{"formula": "Cs2SnTe4Zn", "sg": "Fddd, orthorhombic", "case": "temperature: 300", "xc": "Boltzmann equation in r²SCAN+rVV10", "average lattice thermal conductivity at room temperature (r2SCAN+rVV10) [W m⁻¹ K⁻¹]": 0.39, "lattice contribution to the thermal conductivity along the least conducting axis at room temperature, calculated by solving the BTE with the r²SCAN functional [W m⁻¹ K⁻¹]": 0.25, "highest-to-lowest directional ratio of lattice thermal conductivity κl at room temperature obtained by solving the BTE with r2SCAN force constants": 2.56, "mean phonon Γ/ω at room temperature (r2SCAN BTE) [%]": 4.17, "fraction of the phonon thermal conductivity carried by interband tunneling at room temperature (r2SCAN BTE) [%]": 22.62}